Compound  Space group  Functional  Total magnetic moment per formula unit [μB]
Pd8Ca2B2H  Cmmm, no. 65  r2SCAN+rVV10  0.00